First-principles data

Bi4Si3O12(100)/SrTe(100) stack by r²SCAN+rVV10 with HSE06 band edges -> VBO (Bi4Si3O12 relative to SrTe) -2.84 eV
MgGeAs2(110)/AgInS2(110) stack, fit 3 by HSE06 (remark: this method missed its lab check) -> VBO (MgGeAs2 relative to AgInS2) 0.72 eV, CBO (MgGeAs2 relative to AgInS2) 0.78 eV
CuBr(110)/cubic ZnS(110) stack by r²SCAN+rVV10 with HSE06 band edges (remark: not checked against measurements) -> VBO (CuBr relative to ZnS) 0.97 eV, CBO (CuBr relative to ZnS) -0.25 eV
Pmc21 ScAlN2(100) [wurtzite (11-20)] on Cmcm Ta3N5(001) by r²SCAN+rVV10 with HSE06 band edges -> VBO (ScAlN2 relative to Ta3N5) 0.517 eV, CBO (ScAlN2 relative to Ta3N5) 2.49 eV
R-3 ZnGeO3(0001) on P-3m1 Ge2Sb2Te5(0001) by r²SCAN+rVV10 with HSE06 band edges -> VBO (ZnGeO3 relative to Ge2Sb2Te5) -2.17 eV, CBO (ZnGeO3 relative to Ge2Sb2Te5) 1.96 eV
TcP3(100)/CuGaO2(11-20) stack by r²SCAN+rVV10 with HSE06 band edges -> VBO (TcP3 relative to CuGaO2) 0.277 eV, CBO (TcP3 relative to CuGaO2) -1.21 eV
Fm-3m Rb2O(111) on P21 Te2O5(10-1) by r²SCAN+rVV10 with HSE06 band edges -> VBO (Rb2O relative to Te2O5) 1.16 eV, CBO (Rb2O relative to Te2O5) 0.576 eV
F-43m InP(110) on Fm-3m CaS(100) by r²SCAN+rVV10 with HSE06 band edges -> VBO (InP relative to CaS) 1.28 eV, CBO (InP relative to CaS) -0.733 eV